scandium manganese carbide (Sc3MnC3) (#63), (001) surface plane, film 4.7 angstroms in thickness by r2SCAN meta-GGA => average nearest-neighbor distance ⟨d_NN⟩ 1.980 Å, vertical distance between the film's topmost and bottommost nuclei 2.450 Å, minimum atomic pair distance r_min 1.769 Å
intermetallic YPt4ZnAl2 (#166) by r2SCAN meta-GGA => G 59.0 GPa, Young's modulus 156 GPa, Poisson's ratio (μ) 0.32, mass per unit volume 12.2 g cm⁻³, K 142 GPa, universal anisotropic index 0.28
cubic BaF2 (#225), Va_Ba defect, under the most favorable growth conditions for the defect by r²SCAN with HSE06 band edges (remark: further charges may be stable) => charge-state -1 formation energy (E_F at the VB maximum) 4.69 eV, charge-state -2 formation energy (E_F at the VB maximum) 7.68 eV
zinc germanide (ZnGe2) (#225) by r²SCAN+rVV10 (remark: doubtful: the k-mesh, or the interpolation on it, may be too coarse) => DOS within ~0.2 eV of E_F 0.145 states/eV per atom
Mn3CoSn8 (P422) by HSE06 hybrid DFT => net magnetic moment μ 0.14 μB per atom
intermetallic ScCuSn (#186) by HISS => wavenumber of the lowest-lying optical phonon at the Brillouin zone centre (negative if imaginary) 100.8 cm-1
β-K2Te2 by r²SCAN+rVV10 => hull distance 17 meV/atom, cohesive energy per atom 2.71 eV atom⁻¹, mass per unit volume 3.41 g cm⁻³, DFT+SOC formation energy -0.992 eV atom⁻¹
titanium(0001)/manganese phosphorus trisulfide (001) junction by r²SCAN+rVV10 => d_min (film–substrate) 2.34 Å
intermetallic TiW2Al6 (#21) by DFT (PBEsol) => mean atomic volume 15.5 Å3/atom
intermetallic Y2Ni4Al3 (#64) by r2SCAN meta-GGA => ħω_p 3.27 eV, root-mean-square Fermi velocity 3.43 ×10⁵ m/s, product of resistivity and mean free path 16.6 ×10⁻¹⁶ Ω m², smallest principal plasma frequency 2.94 eV, Drude plasma energy (maximum over directions) 3.65 eV, electrical resistivity times electron mean free path (ρ·λ) for transport along the best axis 14.0 ×10⁻¹⁶ Ω m²
V3Ni6ZnGa2 (P-3m1), double counting: fixed, bands: pbesol, kelvin: 600 by PBEsol+DMFT at 600 K with a fixed double counting => percentage of magnetic-ion-derived states at the poorer edge of the DMFT gap E_g, reported as 0 if E_g is zero or set by a wide band 0.00 %
calcium tin sulfide (CaSn2S4) (#65), (111) surface plane by r²SCAN+rVV10 => surface energy per unit area 0.25 J/m2